We ran r²SCAN on RbTaV2O8 [Pnma] and found that its calculated smallest direct gap including spin–orbit coupling (SOC) is 3.24 eV.
We ran r2SCAN+U on Co2O(PO4) [C2/c] and found that its K/G is 1.97, its longitudinal acoustic velocity is 7.70 km/s, its transverse sound velocity is 4.24 km/s, its v_m is 4.72 km/s, its Debye temperature θ_D is 635 K and its κ_L,min is 1.8 W m⁻¹ K⁻¹.
We ran r²SCAN on Ni3Sr2Ge2 [Pmma] and found that its electronic density of states at the Fermi level N(E_F) is 0.61 per eV per atom.
We ran r²SCAN on ScNi2Ir [P4/mmm] and found that its Sc 3d PDOS at E_F (states/eV/Sc atom) is 0.36, its Ni 3d PDOS at E_F (states/eV/Ni atom) is 0.59 and its Ir 5d PDOS at E_F (states/eV/Ir atom) is 0.77.
When CuAsO3 [Pmma] is calculated with r2SCAN+rVV10, the electronic density of states at the Fermi level N(E_F) is 0.058 per eV per atom.
When CuPt2Pd5 [I4/mmm] is calculated with r²SCAN, the average volume of palladium atoms by Bader partitioning is 14.6 Å3, the average volume of platinum atoms by Bader partitioning is 16.2 Å3 and the average volume of copper atoms by Bader partitioning is 11.1 Å3.
We ran r²SCAN on cryolite-type CuNa3F6 (remark: the magnetic order is undecided) and found that its net spin moment is 0.20 μB per atom.
When LaTi2PdAu [I4mm] is calculated with MACE-MPA-0 (machine-learned potential), the average volume per atom is 21.7 Å³ per atom.
When CoCr2O4 (100) deposited on GaAs (100) is calculated with r2SCAN+rVV10 with HSE06 band edges, the VBO (film relative to the substrate) is -1.27 eV and the CBO (film relative to the substrate) is 1.28 eV.
We ran r²SCAN on Mg2CuSi [Amm2] and found that its real part of the dielectric function at 633 nm is 7.3 and its ε_2 at 633 nm is 16.
When KVPS5 [C2/m] is calculated with r2SCAN+rVV10, the band center ε_3p − E_VBM of occupied S states is -3.12 eV.
We ran r2SCAN+rVV10 on SnY4Te4 [C2/m] (T = 600 K) and found that its third-order force as a percentage of the second-order force for classical thermal displacements is 26, its four-phonon share of heat-carrying phonon scattering in per cent is 11 and its tunnelling contribution as a percentage of thermal conductivity is 7.
We ran r²SCAN on RePt4 [I4/m] and found that its calculated bandgap is 0.00 eV.
We ran r2SCAN with spin–orbit coupling on free carriers (electrons) in PdFeZr2Sb2 [I-42d] (remark: The undoped crystal's own electrons and holes change the coefficient by 10 μV/K or more up to 10¹⁸ per cm³ at 600 K and up to 10¹⁹ at 900 K, and the second set's often at heavier doping and lower temperature too. Those values hang on the gap, and on giving electrons and holes the same relaxation time. HSE06 gives these bands a gap of 1.12 eV) and found that its S (300 K, doping 1e+18 cm⁻³) is -549 μV/K, its S (300 K, doping 1e+19 cm⁻³) is -353 μV/K, its S (300 K, doping 1e+20 cm⁻³) is -172 μV/K and its S (300 K, doping 1e+21 cm⁻³) is -59 μV/K.
When AgSrSCl [P4/nmm] is calculated with r²SCAN, the lowest Γ-point phonon frequency excluding acoustic modes (imaginary reported as negative) is 40.99 1/cm, the ε_∞ (isotropic average) is 5.078 and the static refractive index n(0) averaged over directions is 2.253.
When AuIn3As2Te2 [P-4m2] (at 8 GPa) is calculated with PBEsol+D4, the lowest Γ-point phonon frequency excluding acoustic modes (imaginary reported as negative) is -29.69 1/cm.
When the (11-20) surface of NaRhS2 [P-3m1] (9.0 Å film) is calculated with HSE12s, the calculated minimum direct energy gap is 1.361 eV.
When FeMgCaTe3 [Cc] is calculated with r²SCAN, the maximum local moment m_max is 3.38 Bohr magnetons, the saturation magnetization is 0.00 T and the min(E_non-FM) − E_FM is -29 meV per magnetic atom.
When Mo2MgSi2 [P4/mbm] is calculated with r²SCAN, the average volume per atom is 14.5 Å³ per atom.
When Ga4PdIrSc2 [Amm2] is calculated with r²SCAN, the B_0 is 126 GPa.
When Au11BaGe [C2/m] is calculated with r²SCAN, the electronic density of states at the Fermi level N(E_F) is 0.25 per eV per atom.
We ran r²SCAN on Pt2Ca2O7 [Fd-3m] and found that its modulus of rigidity is 72.9 GPa, its E-modulus is 190 GPa, its Poisson's ratio ν is 0.30, its D_calc is 7.25 g/cc, its incompressibility K is 163 GPa and its A_U is 0.03.
When monolayer GaTe on Ta(110) is calculated with r2SCAN+rVV10 with HSE06 band edges (remark: the sheet didn't stay whole; this method failed a lab check: a barrier's change between two contacts, against spectra), the n-SBH is 0.864 eV and the p-SBH is 1.259 eV.
We ran r²SCAN on Ni5Mn3 [Cmmm] (remark: without LO-TO splitting) and found that its maximum zone-center phonon frequency (no LO-TO splitting) is 291 1/cm.